Computed values

Cr3Ta2Si in P6_3/mmc, #194 was studied in GGA-PBEsol, where its conventional cell volume (Z = 2) equals 160.6 Å³.